r²SCAN gives Ac3Ru2O10 (C2/m) a total magnetic moment per atom of 0.00 μ_B/atom. WC predicts that Fe4PtPd (F-43m) (parallel spins) has a total magnetic moment per atom of 1.71 μ_B/atom. r²SCAN predicts that Sc3ZrZn2 (P4/mmm) has a total magnetic moment per atom of 0.00 μ_B/atom. GGA-PBEsol gives the (11-20) surface of BaV2F6 (P-31m) (11.0-Å-thick slab) (remark: not the ground state) a total magnetic moment per atom of 0.67 μ_B/atom. r²SCAN predicts that MnCu14Si (Amm2) has a total magnetic moment per atom of 0.00 μ_B/atom. optB88-vdW gives BiMnO3 (bismuth manganite) (R3m) a total magnetic moment per atom of 0.80 μ_B/atom. In experiments on BiMnO3 (phase not stated), the saturation moment per atom is 0.72 μB (bulk, low temperature, per perovskite unit cell). r²SCAN gives Ba3CrN3 (Cmcm) a total magnetic moment per atom of 0.00 μ_B/atom. r2SCAN+rVV10 predicts that K2Zn2CrSe4 (C2/m) has a total magnetic moment per atom of 0.00 μ_B/atom.